Computed values

Compound  Space group  Theory  Minimum vertical band gap from one-shot GW with spin-orbit coupling [eV]  Theoretical energy of the minimum direct gap above E$_g$ in G₀W₀ with SO coupling [eV]
Li8TlPb2BiO12  P2  G0W0 from r2SCAN (with r2SCAN's spin-orbit coupling added)  2.21  0.00
2H-MoSe$_2$  -  G0W0 from r2SCAN (with r2SCAN's spin-orbit coupling added)  1.71  0.44